HSE06 hybrid DFT gives Pb2MnTeO6 (Fm-3m) a computed bandgap of 2.4 eV. r2SCAN meta-GGA gives PuRuB4 (Cmmm) (+3% uniaxial strain along [010]) (remark: not the ground state) a computed bandgap of 0.0 eV. HSE06 hybrid DFT predicts that chalcopyrite AgGaS2 (remark: doubtful: two programs disagree under PBEsol) has a computed bandgap of 2.2 eV. When it is measured, the band gap is 2.73 eV (direct). r2SCAN meta-GGA predicts that rhombohedral TlScO3 (R3c) has a computed bandgap of 1.7 eV. HSE06 hybrid DFT predicts that monoclinic Pb3V2O8 (P2_1/c) has a computed bandgap of 4.1 eV. HSE06 with spin-orbit coupling gives orthorhombic ZnBe3Te4 (Pmn2_1) a computed bandgap of 2.3 eV. HSE06 hybrid DFT gives trigonal BaZnP2Se6 (P312) a computed bandgap of 2.7 eV. HSE06 hybrid DFT predicts that Cu2NiTi3S8 (R-3m) has a computed bandgap of 0.1 eV. r2SCAN meta-GGA gives trigonal ScZr3Sn2C2 (P3m1) a computed bandgap of 0.0 eV. HSE06 hybrid DFT gives Al3Tl2P3S3 (Pm) a computed bandgap of 2.0 eV. HSE06 hybrid DFT gives InGaPAs (P3m1) (on the lattice of InAlPAs) a computed bandgap of 1.1 eV. HSE06 hybrid DFT gives Ag2Ni2RhO6 (C2/m) a computed bandgap of 0.2 eV.